Crystal	Symmetry	Functional	Remark	Enthalpy of mixing ΔH_mix from the C2/m end members Ga2Se5 and Ga2S5 [meV atom⁻¹]
Ga2Se3S2	Cm, #8	r2SCAN+D3(BJ)	doubtful: the cell and its end members may not have kept one structure	34.24